[HSE] amorphous Ga2O3, S on Ga's site, mean over sites (remark: this method failed its lab check; a learned potential made the glass): effective electron–electron correlation energy U (charge state +2) = -2.60 eV, effective electron–electron correlation energy U (charge state +1) = 2.67 eV
[HSE] melt-quenched amorphous Si–N–O (40 at.% Si, 40 at.% N and 20 at.% O), oxygen-on-nitrogen antisite defect, mean over sites (remark: this method failed its lab check in oxides; a learned potential made the glass; only 3 of 6 sites gave a value): effective electron–electron correlation energy U (charge state 0) = -1.32 eV